Simulation summary

[Meep, on r2SCAN with the gap of HSE06] chalcopyrite silver aluminum ditelluride: wire grid's extinction ratio at 365 nm = 16.9 dB, wire grid's transmittance at 365 nm = 73 %